First-principles data

* zinc-blende ZnS in F-43m: optB86b-vdW formation energy -0.8 eV atom⁻¹; vs observed: formation enthalpy = -203 kJ/mol (β)
* monoclinic Ca2MgMoO6 in P2_1/c: DFT (r2SCAN) formation energy -2.9 eV atom⁻¹
* rhombohedral Hf2NiAl3 in R-3m: DFT (r2SCAN) formation energy -0.6 eV atom⁻¹
* monoclinic Ge2SSe3 in Cm: RPA@r²SCAN (remark: doubtful: it includes the strain energy of another functional's geometry) formation energy -0.3 eV atom⁻¹
* rhombohedral V3Mo3RhGa in R3: DFT (r2SCAN) formation energy -0.2 eV atom⁻¹
* Rb3ClBr2 in P-3m1: rSCAN formation energy -2.1 eV atom⁻¹
* monoclinic K3AsO3Se in P2_1/m: DFT (r2SCAN) formation energy -1.7 eV atom⁻¹
* BaZr0.619Ti0.381O3 in Pm-3m, randomly substituted solid solution: DFT (r2SCAN) formation energy -3.5 eV atom⁻¹
* tetragonal TiCu4ZnAl2 in I4_1/amd: DFT (r2SCAN) formation energy -0.2 eV atom⁻¹
* orthorhombic Sc2AgZn in Cmcm: DFT (r2SCAN) formation energy -0.3 eV atom⁻¹
* CsPd4Ga3 in P4/mmm: r²SCAN+rVV10 formation energy -0.4 eV atom⁻¹
* orthorhombic KV2O4(IO3)3 in Ima2: PBE+U formation energy -1.4 eV atom⁻¹